DFT results

Compound & Symmetry & Case & Functional & Result \\
\hline
Sr$_{2}$BiScO$_{6}$ & P2$_{1}$/c & 300 K & r²SCAN & lattice thermal conductivity 3.7 W/mK; lattice thermal conductivity without isotope scattering 3.7 W/mK; lattice thermal conductivity at a crystallite size of 100 nm 2.5 W/mK; lattice thermal diffusivity 1.5 mm²/s; volumetric specific heat at constant volume 2.47 MJ/(m³ K); mode-heat-capacity-weighted average anharmonic linewidth as a percentage of frequency 2.8 \\
Y$_{4}$Ir$_{2}$Zn & R$\bar{3}$m & 193Ir Mössbauer parameters & r²SCAN & isomeric shift of iridium referred to Ir metal 2.20 mm/s \\